## Cs3NbBr7 (Cm)
r²SCAN+rVV10 results
shortest Nb–Br distance: 2.56 Å
shortest Cs–Br distance: 3.53 Å

## SrGa2Sb2O7 (R32)
r2SCAN meta-GGA results
average volume per atom: 16.9 Å³ per atom

## CsZn4P3 (P4/mmm)
r2SCAN meta-GGA results
m_e*: 0.25 m0

## FeNi (100) [P4/mmm]/MoO3 (100) [Pnma] interface
r²SCAN+rVV10 results
shortest film–substrate distance: 1.89 Å
interface dipole: -2.60 eV